DFT results

| crystal | symmetry | case | functional | result |
|---|---|---|---|---|
| Gd2RbCsSe4 | P2/m, no. 10 | - | DFT-HSE06 | largest local spin magnetic moment μ$_{spin}$ 6.872 Bohr magnetons |
| SrAs | Immm | (100) surface, 6.9 Å film | HISS | calculated electronic band gap 0.41 eV |
| ordered GaSe$_{0.625}$S$_{0.375}$ | P3m1, No. 156 | - | MACE-MPA-0+D3(BJ) (machine-learned potential) | bulk elastic modulus 38 GPa |
| Sr2BiScO6 | R-3 | - | DFT-r2SCAN | E$_{hull}$ 8 meV atom⁻¹; energy of cohesion 5.36 eV atom⁻¹; ρ$_{calc}$ 6.30 g/cm³; heat of formation with spin-orbit effects included -2.622 eV atom⁻¹ |